formula	space group	system	method	remark	result
LiTaOsGe	F-43m	-	r2SCAN	-	distance to the next valence band 0.00 eV
Er2Pd2In	P4/mbm	-	r2SCAN	-	mean Bader basin volume (Er) 15.9 Å³; mean Bader basin volume (Pd) 23.9 Å³; mean Bader basin volume (In) 26.6 Å³
MgCu3Si2	Immm	-	r2SCAN	-	colour CIELAB (L*) 69; colour CIELAB (a*) 10; colour CIELAB (b*) -13; colour CIELAB (C*) 16
C49 HfSi2	Cmcm	at 600 K	r2SCAN	-	cubic forces at classical thermal displacements percent of harmonic 20; four phonon percent of heat carrying phonons scattering 8; tunnelling percent of conductivity 1
Cs4BaSr3As4O12	P1	-	r2SCAN	-	computed band gap 3.92 eV
NaMg4Ta4WRu2	P4/mmm	-	r2SCAN	-	density 8.90 g/cm³; energy above competing phases 50 meV/atom; cohesive energy 5.19 eV/atom; states at Fermi level 0.58 per eV per atom
Ag3SiS4	I-42m	-	r2SCAN	-	density 4.59 g/cm³; energy above competing phases 29 meV/atom; cohesive energy 3.48 eV/atom; states at Fermi level 0.90 per eV per atom
Mg2NBr	R3m	-	LDA	doubtful: it includes the strain energy of another functional's geometry	formation energy -1.21 eV/atom
ScRh4CuIn2	P4/mmm	-	r2SCAN	-	elastic constant (C11) 283 GPa; elastic constant (C12) 99.5 GPa; elastic constant (C13) 142 GPa; elastic constant (C33) 242 GPa; elastic constant (C44) 91.5 GPa; elastic constant (C66) 48.2 GPa
film of W(110) on wurtzite-structured ZnO(10−10)	-	-	r2SCAN+rVV10	-	spacing 1.98 Å
Ag4Sn	C2/m	-	PBEsol	-	formation energy -0.03 eV/atom
BaTe4O9	C2/c	Sb(Te), site 8f at 0.2 0.02 0.45, in the growth that favours it most	r2SCAN with HSE06 band edges	further charges may be stable	formation energy with Fermi level in mid gap 0.74 eV
Rb2WOCl5	I4mm	-	r2SCAN	-	lattice constant a 6.981 Å; lattice constant c 9.995 Å; density 3.736 g/cm³; mean distance to the nearest neighbour 2.501 Å; shortest distance from O to its first shell of neighbours 1.705 Å; longest distance from O to its first shell of neighbours 1.705 Å
MgCu4ZnIn2	P4/mmm	-	r2SCAN	-	volume 15.1 Å³/atom
Ho(SeO3)F	P21/c	at 300 K	r2SCAN	-	lattice thermal conductivity 2.9 W/(m K); isotopically pure lattice thermal conductivity 2.9 W/(m K); lattice thermal conductivity in 100 nm grains 2.2 W/(m K); lattice thermal diffusivity 1.2 mm²/s; isochoric heat capacity 2.47 MJ/(m³ K); heat capacity weighted anharmonic linewidth percent of frequency 2.2
Sr2Au2Al	C2/c	-	r2SCAN	-	interband ε2 (3 eV) 4.3; interband ε2 (5 eV) 4.6